r2SCAN+rVV10 predicts that glassy HfO₂–ZrO₂–Al₂O₃ (55.1 mol% HfO₂, 32.6 mol% ZrO₂, 12.4 mol% Al₂O₃) (remark: a learned potential made the glass) has a vibrational entropy at 300 K of 2.21 k_B per atom and a phonon zero-point energy of 72.4 meV/atom. r2SCAN predicts that La₄CAs (C2/c) has an E_hull of 89 meV/atom, a cohesive energy of the solid of 5.00 eV atom⁻¹, a DOS at EF of 0.74 per eV per atom, a bare Sommerfeld coefficient of 10.50 mJ/(mol K²) and a ρ_calc of 6.08 g/cm^3. r2SCAN predicts that Ni₄GaB (Immm) has an E_hull of 60 meV/atom, a cohesive energy of the solid of 4.88 eV atom⁻¹, a DOS at EF of 0.58 per eV per atom, a bare Sommerfeld coefficient of 8.16 mJ/(mol K²) and a ρ_calc of 8.53 g/cm^3. PET-MAD, harmonic, on a structure that the potential relaxed and DFT didn't gives RaSnWO₆ (Pnma) an ω_upper/ω_lower of the lowest phonon gap (MLIP, 1 if none) of 1.04, a zero-point vibrational energy (ZPVE) from a machine-learning interatomic potential of 62.3 meV/atom and a MLIP vibrational entropy S_vib at 298 K of 219.6 J/(mol K). r2SCAN gives Mn₃RuRh₁₂ (P4/mmm) an E_hull of 12 meV/atom, a cohesive energy of the solid of 5.24 eV atom⁻¹, a DOS at EF of 1.00 per eV per atom, a bare Sommerfeld coefficient of 37.6 mJ/(mol K²) and a ρ_calc of 11.36 g/cm^3. r2SCAN, harmonic, at constant volume predicts that Pt₄HgZn₃ (P4/mmm) has a CV(298 K) from r2SCAN harmonic phonons of 192.8 J/(mol K). r2SCAN predicts that Zr₂Al₄C₅ (R-3m) has a CV,m at 50 K of 12 J/(mol K), a CV,m at 100 K of 56 J/(mol K), a CV,m at 200 K of 139 J/(mol K), a CV,m at 298 K of 190 J/(mol K), a CV,m at 600 K of 248 J/(mol K) and a CV,m at 1000 K of 264 J/(mol K). r2SCAN predicts that BaIn6Sn2 (P4/mmm) has an E_hull of 93 meV/atom, a cohesive energy of the solid of 2.75 eV atom⁻¹, a DOS at EF of 0.45 per eV per atom, a bare Sommerfeld coefficient of 9.54 mJ/(mol K²), a ρ_calc of 6.64 g/cm^3 and a formation energy per atom including spin-orbit coupling of -0.196 eV atom⁻¹. r2SCAN predicts that CaLaCo4Si2 (P-6m2) has an E_hull of 82 meV/atom, a cohesive energy of the solid of 4.63 eV atom⁻¹, a DOS at EF of 0.59 per eV per atom, a bare Sommerfeld coefficient of 11.12 mJ/(mol K²) and a ρ_calc of 5.34 g/cm^3. r2SCAN gives glassy Ni₅₃Ir₂₉Si₅N₁₃ (at.%) (remark: a learned potential made the glass) an electronic density of states at the Fermi energy of 0.97 per eV per atom and a bare Sommerfeld coefficient of 2.8 ×10⁻⁴ k_B/K per atom. r2SCAN gives Zr2Pt9Sn (P4/mmm) an E_hull of 0.0 meV/atom, a cohesive energy of the solid of 6.36 eV atom⁻¹, a DOS at EF of 0.18 per eV per atom, a bare Sommerfeld coefficient of 5.2 mJ/(mol K²), a ρ_calc of 17.47 g/cm^3 and a formation energy per atom including spin-orbit coupling of -0.846 eV atom⁻¹. r2SCAN gives Sr₂Rh₃Si (R-3m) an E_hull of 50 meV/atom, a cohesive energy of the solid of 4.65 eV atom⁻¹, a DOS at EF of 0.46 per eV per atom, a bare Sommerfeld coefficient of 6.48 mJ/(mol K²) and a ρ_calc of 7.66 g/cm^3.